Simulation summary

copper beryllium gallium selenide (CuBe2GaSe4) (I-42m, no. 121), (102) facet by DFT-r2SCAN => E_vac − E_VBM 5.21 eV
Zr3S2Se3Te (Cm, no. 8), 2D slab, number of layers: 1 by DFT-r2SCAN => E_vac − E_VBM 5.42 eV